Calculated properties

formula; symmetry; method; remark; result
Ta₁₇.₆Ge₁₂.₈O₆₉.₆ glass; -; r2SCAN with HSE06's shift; a learned potential made the glass; "calculated Tauc gap 5.001 eV; refractive index at 633 nm 1.924"
NH4Al(BH4)4; Fddd; r2SCAN+rVV10; -; formation energy -0.17 eV/atom
BaAuSi2P3; P21/m; HSE; -; calculated band gap 1.44 eV
RbCaSb; P4/nmm; r²SCAN; -; bulk modulus 19 GPa